Calculated properties

| Compound | Symmetry | Method | Remark | Bulk over shear modulus | Longitudinal sound speed [km/s] | Transverse sound speed [km/s] | Mean sound speed [km/s] | Debye temperature [K] | Minimum lattice thermal conductivity [W/(m K)] |
|---|---|---|---|---|---|---|---|---|---|
| BaAu2Bi2 | P21/m, no. 11 | r²SCAN+rVV10 | metallic, and in good metals electrons carry most of the heat | 3.35 | 2.83 | 1.31 | 1.47 | 144 | 0.33 |
| ZrFePt6 | P4/mmm | DFT (r2SCAN) | metallic, and in good metals electrons carry most of the heat | 2.50 | 4.60 | 2.35 | 2.63 | 314 | 0.83 |
| NaAl5Ti2O12 | Pbam, no. 55 | DFT (r2SCAN) | - | 1.76 | 9.17 | 5.21 | 5.79 | 796 | 2.3 |
| BaMg9Ga3 | C2/m | DFT (r2SCAN) | metallic, and in good metals electrons carry most of the heat | 1.52 | 4.93 | 2.92 | 3.24 | 341 | 0.75 |
| CaZnSn2 | P4/mmm, no. 123 | DFT (r2SCAN) | metallic, and in good metals electrons carry most of the heat | 2.49 | 3.57 | 1.83 | 2.05 | 212 | 0.49 |
| LiSr3IrO6 | C2/c, no. 15 | DFT (r2SCAN) | - | 1.97 | 5.34 | 2.94 | 3.28 | 409 | 1.1 |
| Y12ZrIn3 | P4/mmm, no. 123 | DFT (r2SCAN) | metallic, and in good metals electrons carry most of the heat | 1.66 | 4.04 | 2.34 | 2.59 | 250 | 0.51 |
| Sc2TiTe4 | C2/m, no. 12 | r²SCAN+rVV10 | - | 1.52 | 4.05 | 2.40 | 2.66 | 262 | 0.54 |
| Ba3Pt8Zn | R3m, no. 160 | DFT (r2SCAN) | metallic, and in good metals electrons carry most of the heat | 3.67 | 3.33 | 1.49 | 1.68 | 183 | 0.47 |
| NiFeSi2O6 | C2/c, no. 15 | r²SCAN+U | - | 1.78 | 6.73 | 3.81 | 4.24 | 578 | 1.7 |
| Ta3Nb3B4 | Amm2 | DFT (r2SCAN) | metallic, and in good metals electrons carry most of the heat | 1.38 | 6.69 | 4.07 | 4.49 | 575 | 1.5 |
| Ca2Pd6Si3 | P-62m, no. 189 | DFT (r2SCAN) | metallic, and in good metals electrons carry most of the heat | 2.76 | 4.97 | 2.45 | 2.76 | 315 | 0.81 |